Valence-band holes in Ag1 Nb1 O7 Se2 (space group Cmcm, #63) was studied in HSE06 + spin-orbit coupling (remark: The holes are so heavy that they may hop rather than move in bands, which the calculation assumes), where its maximum S²σ/τ at 300 K equals 9.0 ×10¹⁰ W/(m K² s), its maximum S²σ/τ at 600 K equals 8.3 ×10¹⁰ W/(m K² s) and its maximum S²σ/τ at 900 K equals 6.4 ×10¹⁰ W/(m K² s).

Within HSE06 + spin-orbit coupling, holes in MgSnAsP (space group I212121) is found to have a (PF/τ)_max (300 K, abs(S) ≥ 100 μV/K) of 9.2 ×10¹⁰ W/(m K² s).

Conduction electrons in A15 Ta3Sb was studied in r2SCAN + spin-orbit coupling (remark: The undoped crystal's own electrons and holes change the coefficient by 10 μV/K or more up to 10²¹ per cm³ at 300 K, up to 10²¹ at 600 K and up to 10²¹ at 900 K, and the second set's often at heavier doping and lower temperature too. Those values, of which some even have their sign reversed, hang on the overlap, and on giving electrons and holes the same relaxation time. HSE06 gives these bands no gap), where its maximum S²σ/τ at 300 K equals 0.99 ×10¹⁰ W/(m K² s), its maximum S²σ/τ at 600 K equals 2.9 ×10¹⁰ W/(m K² s) and its maximum S²σ/τ at 900 K equals 3.9 ×10¹⁰ W/(m K² s).

Within r2SCAN + spin-orbit coupling, conduction electrons in O6 Pd2 Pt1 Zn1 (space group Cmmm, #65) (remark: The undoped crystal's own electrons and holes change the coefficient by 10 μV/K or more up to 10²⁰ per cm³ at 300 K, up to 10²¹ at 600 K and up to 10²¹ at 900 K, and the second set's often at heavier doping and lower temperature too. Those values, of which some even have their sign reversed, hang on the overlap, and on giving electrons and holes the same relaxation time. r2SCAN can close a real gap) is found to have a maximum S²σ/τ at 300 K of 12 ×10¹⁰ W/(m K² s), a maximum S²σ/τ at 600 K of 16 ×10¹⁰ W/(m K² s) and a maximum S²σ/τ at 900 K of 3.1 ×10¹⁰ W/(m K² s).

Within HSE06 + spin-orbit coupling, conduction electrons in Bi2 Pd4 Sb2 Zr3 (space group I-42m, #121) is found to have a (PF/τ)_max (300 K, abs(S) ≥ 100 μV/K) of 12 ×10¹⁰ W/(m K² s).

Electrons in Ba6TeSe3S2 (space group C2/m) was studied in HSE06 + spin-orbit coupling, where its maximum S²σ/τ at 300 K equals 10 ×10¹⁰ W/(m K² s), its maximum S²σ/τ at 600 K equals 28 ×10¹⁰ W/(m K² s) and its maximum S²σ/τ at 900 K equals 48 ×10¹⁰ W/(m K² s).

Conduction electrons in Lu2 O7 Ta2 (space group Fd-3m, #227) was studied in HSE06 + spin-orbit coupling, where its maximum S²σ/τ at 300 K equals 8.7 ×10¹⁰ W/(m K² s), its maximum S²σ/τ at 600 K equals 17 ×10¹⁰ W/(m K² s) and its maximum S²σ/τ at 900 K equals 13 ×10¹⁰ W/(m K² s).

Holes in CuGeSiP3 (space group Cm) was studied in HSE06 + spin-orbit coupling, where its maximum S²σ/τ at 300 K equals 11 ×10¹⁰ W/(m K² s), its maximum S²σ/τ at 600 K equals 23 ×10¹⁰ W/(m K² s) and its maximum S²σ/τ at 900 K equals 34 ×10¹⁰ W/(m K² s).